First-principles data

r²SCAN predicts that Na$_{2}$CoTe$_{2}$F in P-3m1 has a cell volume (12 atoms) of 241.8 Å³ and a volume per atom of 20.15 Å³.
DFT-LDA predicts that MgB in R-3m has a cell volume (hexagonal axes, Z = 6) of 146.3 Å³.
SCAN gives SrPbFeBiO$_{6}$ in F-43m (remark: not the ground state) a cell volume of 541.3 Å³ and a number of formula units Z of 4.
RPBE predicts that BaPbF$_{2}$Cl$_{2}$ in R-3m has a cell volume (hexagonal axes, Z = 3) of 512.6 Å³.
GGA-PBEsol predicts that Cu$_{2}$HgSnS$_{4}$ in I-42m has a cell volume (Z = 2) of 335.5 Å³.
GGA-PBEsol predicts that Mg$_{5}$Zr$_{4}$ in I4/mmm has a cell volume (Z = 2) of 399.4 Å³.
GFN1-xTB (tight binding) predicts that CoNi$_{3}$Si$_{8}$ in P4/mmm has a cell volume (12 atoms) of 174.6 Å³.
optPBE-vdW gives Ca$_{2}$AgBiS$_{4}$ in P2/m a cell volume (8 atoms) of 187.3 Å³ and a volume per atom of 23.42 Å³.
CHGNet 0.3.0 (machine-learned potential) predicts that Bi$_{2}$In$_{2}$S$_{5}$O in P1 has a cell volume of 239.0 Å³, a number of formula units Z of 1 and a volume per atom of 23.90 Å³.
r²SCAN predicts that CaPtGe in P2$_{1}$/c has a cell volume (12 atoms) of 249.2 Å³.
r2SCAN+rVV10 predicts that chalcopyrite AgGaSe2 in I-42d has a cell volume of 391.5 Å³ and a number of atoms in the cell of 16.
r²SCAN gives VPd in P2/m a cell volume of 27.74 Å³ and a number of atoms in the cell of 2.